Simulation summary

hexagonal strontium palladium antimonide SrPdSb (P6_3/mmc, No. 194); PBEsol+SOC; density of states within about 0.2 eV of the Fermi level: 0.908 states/eV per atom
cubic intermetallic NiPdZnGa (F-43m, No. 216); DFT-r2SCAN; interband ε2 (3 eV): 8.1; interband ε2 (5 eV): 7.0
monoclinic potassium bismuth vanadium oxide K3Bi2V3O12 (C2/c, No. 15); DFT-r2SCAN; mean electron effective mass: 3.70 electron masses
orthorhombic tungsten nitride WN (Pnma, No. 62); PET-OMAD-S (machine-learned potential); shear modulus (Hill average): 180.7 GPa; Young's modulus (Hill average): 461.6 GPa; Poisson's ratio (Hill average): 0.277; longitudinal speed of sound in a polycrystal: 5.989 km/s; transverse speed of sound in a polycrystal: 3.326 km/s; elastic Debye temperature: 511.0 K [lab value: WN (phase not stated): Young's modulus 390 GPa (single crystal)]